DFT results

1. rhombohedral barium strontium rhodium germanide BaSrRhGe [R3m, No. 160], Mg_{Sr}, 1 in 7: rev-vdW-DF2 (remark: doubtful: it includes the strain energy of another functional's geometry) energy of substitution 0.92 eV
2. Y3RhPt2Zn3 [P-62m]: r²SCAN interband part of Im ε(ω) at a photon energy of 3 eV 12, interband part of Im ε(ω) at a photon energy of 5 eV 6.6
3. monoclinic cesium copper mercury fluoride Cs₃Cu₂HgF₉ [C2, No. 5]: r²SCAN+U per-atom electron population of the occupied F(2p) states 5.7, VBM-referenced center of mass of the occupied F 2p partial DOS -2.27 eV
4. La8CuSi2 [C2/m]: r²SCAN ρλ product along the least favorable axis 41.6 ×10⁻¹⁶ Ω m²